## B$_2$Zr$_3$ (P4/mbm), plane: (0 0 1), along: 1 0 0
DFT-r2SCAN results
theoretical shear strength of the (001) planes in the a direction: 14.4 GPa
shear strain at maximum shear stress: 25 %